| Formula | Symmetry | Case | Theory | Remark | Result | observed |
|---|---|---|---|---|---|---|
| CuSn with In on 1 of 10 Sn sites | - | - | r2SCAN | - | relative volume of formation -4.69 %; formation energy -0.0516 eV/atom; E(compound) − E(competing phases) -0.0023 eV/atom | - |
| Fe2Ni2Ir intermetallic | Cmcm, orthorhombic | - | PET-OMat, harmonic, on a structure that the potential relaxed and DFT didn't | - | ω_upper/ω_lower of the lowest phonon gap (MLIP, 1 if none) 1; vibrational zero-point energy calculated with a machine learning force field 33.3 meV atom⁻¹; vibrational contribution to the entropy at T = 298 K (ML potential) 156.5 J/(mol K) | - |
| Ti2AuZn intermetallic | P4/mmm, tetragonal | - | r2SCAN | - | formation energy relative to the convex hull 4 meV atom⁻¹; atomization energy per atom 3.95 eV atom⁻¹; total DOS at the Fermi energy 0.60 per eV per atom; unrenormalized Sommerfeld coefficient γ0 5.64 mJ/(mol K²); D_calc 9.23 g/cm^3; ΔHf (incl. SOC) -0.410 eV atom⁻¹ | - |
| cobalt nickel silicide CoNiSi | Pnma, orthorhombic | - | r2SCAN, quasi-harmonic to first order, at constant pressure, with the electrons' part, if any | - | CP (r²SCAN, T = 300 K) 68.1 J/(mol K) | - |
| Co3Ag2Cu2 intermetallic | I4mm, tetragonal | - | PBEsol+DMFT | - | Sommerfeld coefficient γ 152.18 mJ/(mol K²) | - |
| CsCl-type RuTi | - | - | r2SCAN | - | vib. entropy (50 K) 1.8 J/(mol K); vib. entropy (100 K) 11.6 J/(mol K); vib. entropy (200 K) 34.4 J/(mol K); vib. entropy (298 K) 51.6 J/(mol K); vib. entropy (600 K) 84.8 J/(mol K); vib. entropy (1000 K) 109.8 J/(mol K) | - |
| NiGe3P4 | I-42m, tetragonal | - | r2SCAN | - | formation energy relative to the convex hull 7 meV atom⁻¹; atomization energy per atom 3.90 eV atom⁻¹; total DOS at the Fermi energy 0.01 per eV per atom; unrenormalized Sommerfeld coefficient γ0 0.16 mJ/(mol K²); D_calc 4.42 g/cm^3 | - |
| ordered In0.25Al0.75Sb | P-43m, cubic | - | r2SCAN+rVV10 | - | 300 K volume 30.61 A^3/atom; ρ(300 K) 4.63 g/cm^3; static bulk modulus 54 GPa; inverse compressibility at 0 K 54 GPa; inverse compressibility at 300 K 53 GPa; constant-pressure heat capacity at 300 K 46.4 J/(mol K) | - |
| NbMo5 intermetallic | Cmmm, orthorhombic | - | PBEsol+DMFT | - | Sommerfeld coefficient γ 8.322 mJ/(mol K²) | - |
| CdZn3O4 | Pmn21 | - | r2SCAN | - | constant-volume heat capacity (Cv, 50 K) 37.6 J/(mol K); constant-volume heat capacity (Cv, 100 K) 77.6 J/(mol K); constant-volume heat capacity (Cv, 200 K) 133.6 J/(mol K); constant-volume heat capacity (Cv, 298 K) 162.4 J/(mol K); constant-volume heat capacity (Cv, 600 K) 188.8 J/(mol K); constant-volume heat capacity (Cv, 1000 K) 195.2 J/(mol K) | - |
| Sc5Mg2Ag2Zn intermetallic | P4/mbm, tetragonal | - | r2SCAN | - | formation energy relative to the convex hull 88 meV atom⁻¹; atomization energy per atom 3.20 eV atom⁻¹; total DOS at the Fermi energy 0.81 per eV per atom; unrenormalized Sommerfeld coefficient γ0 19.0 mJ/(mol K²); D_calc 4.16 g/cm^3 | - |
| BaVS3 | C2221 | (110) surface, 17.2 Å film | PBEsol+DMFT | - | Sommerfeld coefficient γ 27.580 mJ/(mol K²) | - |
| amorphous Si61Al39 oxynitride with 17% N | - | - | r2SCAN+rVV10 | a learned potential made the glass | vibrational contribution to the entropy at 300 K 1.58 k_B per atom; zero-point energy (ZPE) 101 meV atom⁻¹ | - |
| Cr2N | P21/c | - | r2SCAN | - | formation energy relative to the convex hull 144 meV atom⁻¹; atomization energy per atom 4.35 eV atom⁻¹; total DOS at the Fermi energy 0.16 per eV per atom; unrenormalized Sommerfeld coefficient γ0 1.11 mJ/(mol K²); D_calc 6.23 g/cm^3 | Cr2N (P-31m): density = 6.51 g/cm³ (X-ray density); Cr2N (hexagonal, P-31m): cohesive energy = 4.78 eV per atom (atomization enthalpy at 298 K, thermochemical cycle) |
| gold rhodium tin selenide AuRhSnSe3 | Cmcm, orthorhombic | - | r2SCAN | - | formation energy relative to the convex hull 90 meV atom⁻¹; atomization energy per atom 3.63 eV atom⁻¹; total DOS at the Fermi energy 0.37 per eV per atom; unrenormalized Sommerfeld coefficient γ0 5.28 mJ/(mol K²); D_calc 7.89 g/cm^3; ΔHf (incl. SOC) -0.342 eV atom⁻¹ | - |
| MgPtZn11 intermetallic | C2/m, monoclinic | - | r2SCAN | - | formation energy relative to the convex hull 55 meV atom⁻¹; atomization energy per atom 1.95 eV atom⁻¹; total DOS at the Fermi energy 0.29 per eV per atom; unrenormalized Sommerfeld coefficient γ0 9.0 mJ/(mol K²); D_calc 7.95 g/cm^3; ΔHf (incl. SOC) -0.135 eV atom⁻¹ | - |
| titanium copper antimonide TiCuSb | I4/mmm, tetragonal | (001) face, 6.7 Å thick | PBEsol+DMFT | - | Sommerfeld coefficient γ 8.727 mJ/(mol K²) | - |
| SrPdIn2 intermetallic | Cmcm, orthorhombic | - | r2SCAN | - | formation energy relative to the convex hull 0.0 meV atom⁻¹; atomization energy per atom 3.37 eV atom⁻¹; total DOS at the Fermi energy 0.40 per eV per atom; unrenormalized Sommerfeld coefficient γ0 3.76 mJ/(mol K²); D_calc 7.12 g/cm^3 | - |
| Sm11Ni4In9 | Cmmm | - | r2SCAN | - | total DOS at the Fermi energy 0.54 per eV per atom; unrenormalized Sommerfeld coefficient γ0 30.5 mJ/(mol K²); D_calc 8.17 g/cm^3 | - |
| NbWPd2 intermetallic | Pmmm, orthorhombic | - | PBEsol+DMFT | - | Sommerfeld coefficient γ 5.840 mJ/(mol K²) | - |
| VIrCoAl intermetallic | F-43m, cubic | (110) face, 6.2 Å thick | PBEsol+DMFT | - | Sommerfeld coefficient γ 15.280 mJ/(mol K²) | - |
| scandium platinum germanide Sc5Pt9Ge7 | P-6, hexagonal | - | r2SCAN | - | formation energy relative to the convex hull 8 meV atom⁻¹; atomization energy per atom 5.66 eV atom⁻¹; total DOS at the Fermi energy 0.19 per eV per atom; unrenormalized Sommerfeld coefficient γ0 9.2 mJ/(mol K²); D_calc 11.67 g/cm^3; ΔHf (incl. SOC) -0.951 eV atom⁻¹ | - |
| ordered SnAs0.2P0.8 | Immm, orthorhombic | - | r2SCAN | - | formation energy relative to the convex hull 52 meV atom⁻¹; atomization energy per atom 3.28 eV atom⁻¹; total DOS at the Fermi energy 0.30 per eV per atom; unrenormalized Sommerfeld coefficient γ0 1.44 mJ/(mol K²); D_calc 6.02 g/cm^3; ΔHf (incl. SOC) 0.001 eV atom⁻¹ | - |
| Pd2La2AsPO2 | P4mm, tetragonal | - | r2SCAN | - | formation energy relative to the convex hull 8 meV atom⁻¹; atomization energy per atom 5.58 eV atom⁻¹; total DOS at the Fermi energy 0.36 per eV per atom; unrenormalized Sommerfeld coefficient γ0 6.72 mJ/(mol K²); D_calc 7.12 g/cm^3 | - |
| TaNbRu2Co2Al2 | P-4m2 | 2 + 2 superlattice | PBEsol+DMFT | - | Sommerfeld coefficient γ 35.560 mJ/(mol K²) | - |
| corundum-type Ti2O3 | R-3c | +3% uniaxial strain along [1-100] | PBEsol+DMFT | - | Sommerfeld coefficient γ 5.125 mJ/(mol K²) | - |
| La4O3N | Cmmm | - | r2SCAN | - | formation energy relative to the convex hull 3 meV atom⁻¹; atomization energy per atom 6.35 eV atom⁻¹; total DOS at the Fermi energy 0.38 per eV per atom; unrenormalized Sommerfeld coefficient γ0 7.12 mJ/(mol K²); D_calc 7.36 g/cm^3 | - |
| yttrium zirconium nitride YZr2N3 | I4/mmm, tetragonal | - | PET-MAD corrected by r2SCAN, by thermodynamic integration | - | enthalpy of fusion from a DFT-corrected potential 285.0 kJ/mol; volume change on melting (DFT-corrected potential) 22.2 %; melting temperature 2945 K | - |
| MgCoCr4O8 | I-4m2 | - | r2SCAN+U | - | vib. entropy (50 K) 6 J/(mol K); vib. entropy (100 K) 31 J/(mol K); vib. entropy (200 K) 113 J/(mol K); vib. entropy (298 K) 200 J/(mol K); vib. entropy (600 K) 403 J/(mol K); vib. entropy (1000 K) 571 J/(mol K) | - |
| rock-salt gadolinium arsenide (GdAs) | - | - | r2SCAN+rVV10 | - | formation energy relative to the convex hull 0.0 meV atom⁻¹; atomization energy per atom 5.44 eV atom⁻¹; total DOS at the Fermi energy 0.08 per eV per atom; unrenormalized Sommerfeld coefficient γ0 0.38 mJ/(mol K²); D_calc 7.66 g/cm^3 | - |
| yttrium scandium oxide Y3ScO6 | R-3, rhombohedral | - | r2SCAN | - | constant-volume heat capacity (Cv, 50 K) 20 J/(mol K); constant-volume heat capacity (Cv, 100 K) 73 J/(mol K); constant-volume heat capacity (Cv, 200 K) 158 J/(mol K); constant-volume heat capacity (Cv, 298 K) 198 J/(mol K); constant-volume heat capacity (Cv, 600 K) 234 J/(mol K); constant-volume heat capacity (Cv, 1000 K) 244 J/(mol K) | - |
| Ca2CuGe2Si | Fmmm | - | r2SCAN | - | formation energy relative to the convex hull 3 meV atom⁻¹; atomization energy per atom 4.00 eV atom⁻¹; total DOS at the Fermi energy 0.16 per eV per atom; unrenormalized Sommerfeld coefficient γ0 2.28 mJ/(mol K²); D_calc 4.18 g/cm^3 | - |